First-principles data

According to DFT-r2SCAN, Ba₆Ni₂₅S₂₇ [Pm3̄m] has a nearest neighbours (Ni–S) of 2.19 Å and a nearest neighbours (Ba–S) of 3.06 Å.
According to r2SCAN+rVV10, C4H4AgF4N2NbO [Cmce] has a nearest neighbours (C–H) of 1.08 Å, a nearest neighbours (C–N) of 1.34 Å, a nearest neighbours (Nb–O) of 1.80 Å, a nearest neighbours (Nb–F) of 1.92 Å and a nearest neighbours (Ag–N) of 2.17 Å.
At the DFT-r2SCAN level, YNb2O5N [P1] shows a nearest neighbours (Nb–N) of 1.77 Å, a nearest neighbours (Nb–O) of 1.82 Å and a nearest neighbours (Y–O) of 2.26 Å.
According to r2SCAN+rVV10, Tl2(HF2)F [Immm] has a nearest neighbours (H–F) of 1.14 Å and a nearest neighbours (Tl–F) of 2.50 Å.
At the r2SCAN+rVV10 level, AgSbBr₆ [P4₂/m] shows a nearest neighbours (Sb–Br) of 2.56 Å and a nearest neighbours (Ag–Br) of 2.75 Å.
At the DFT-r2SCAN level, Ce₄Y₁₁S₂₂ [C2/m] shows a nearest neighbours (Y–S) of 2.66 Å and a nearest neighbours (Ce–S) of 2.91 Å.
According to DFT-r2SCAN, SrAu₂Al [Pnma] has a nearest neighbours (Au–Al) of 2.54 Å and a nearest neighbours (Sr–Au) of 3.23 Å.
According to r2SCAN+rVV10, Cs₃CaCe₃S₈ [R3̄m] has a nearest neighbours (Ce–S) of 2.76 Å, a nearest neighbours (Ca–S) of 2.85 Å and a nearest neighbours (Cs–S) of 3.48 Å.
According to DFT-r2SCAN, Mg₂FeCo₃ [R3̄m] has a nearest neighbours (Co–Co) of 2.43 Å, a nearest neighbours (Fe–Co) of 2.43 Å and a nearest neighbours (Mg–Co) of 2.84 Å.
According to DFT-r2SCAN, HfPd₆Te [P4/mmm] has a nearest neighbours (Hf–Pd) of 2.78 Å, a nearest neighbours (Pd–Pd) of 2.78 Å and a nearest neighbours (Pd–Te) of 2.83 Å.
According to DFT-r2SCAN, LiHg2CdF8 [P-1] has a nearest neighbours (Li–F) of 1.94 Å, a nearest neighbours (Hg–F) of 2.16 Å and a nearest neighbours (Cd–F) of 2.25 Å.
At the r2SCAN+rVV10 level, RbCrP₂Se₂S₅ [C2] shows a nearest neighbours (P–S) of 2.01 Å, a nearest neighbours (P–Se) of 2.18 Å, a nearest neighbours (Cr–S) of 2.42 Å and a nearest neighbours (Rb–S) of 3.46 Å.